Computed values

- CuMgP in P6_3/mmc: DFT (r2SCAN) density of states within about 0.2 eV of the Fermi level 0.077 states/eV per atom
- K2InSb2 in Pnma, temperature: 300: Boltzmann equation in PET-MAD, on a structure that the potential relaxed and DFT didn't mean lattice thermal conductivity at 300 K by the Boltzmann equation in a learned potential 0.30 W/(m K), lattice thermal conductivity in its best direction at 300 K by the Boltzmann equation in a learned potential 0.34 W/(m K), lattice thermal conductivity in its worst direction at 300 K by the Boltzmann equation in a learned potential 0.26 W/(m K), ratio of the best direction's lattice thermal conductivity to the worst's at 300 K by the Boltzmann equation in a learned potential 1.30, mean lattice thermal conductivity with one isotope of each element at 300 K by the Boltzmann equation in a learned potential 0.30 W/(m K), mean width of the phonons, as a share of their frequency, at 300 K by the Boltzmann equation in a learned potential 4.9 %
- ordered AlSe0.5S0.5 in R3m: rev-vdW-DF2 volume 23 Å³ per atom
- CaH3Rh in Cmcm: DFT (r2SCAN) density 4.71 g/cm³, energy above competing phases 151 meV/atom, cohesive energy 3.41 eV/atom, states at Fermi level 0.19 per eV per atom